DFT-r2SCAN run on Au5SrTi3 (P21/m, monoclinic) finished: mass per unit volume = 11.40 g cm⁻³, energy relative to competing phases = 38 meV atom⁻¹, cohesive energy = 4.21 eV atom⁻¹, N(EF) = 0.56 per eV per atom
r2SCAN+U shifted to the HSE06 gap run on Ga8O20Sr3Ti3 (P-1, triclinic) finished: principal refractive index at 589 nm (35° from a) = 1.06, refractive index for 589 nm light polarised at an angle of 37° to the b-axis = 1.87, refractive index for 589 nm light polarised at an angle of 54° to the b-axis = 1.98
DFT-HSE06 run on pre-perovskite PbTiO3 (I4/m) finished: calculated bandgap energy = 3.51 eV
DFT-r2SCAN run on ordered Zr2Ta0.5Nb0.5N3 (R3m, rhombohedral) finished: bulk modulus K = 284 GPa